Crystal; Symmetry; Method; Result
YIrC2; Amm2; DFT-r2SCAN; "cell volume V (8 atoms) 108.9 Å³; volume per atom 13.61 Å³"
CoRh3Bi4S4; R3; PET-OMat-S (machine-learned potential); "cell volume V (hexagonal axes) 699.3 Å³; number of atoms in the cell 36"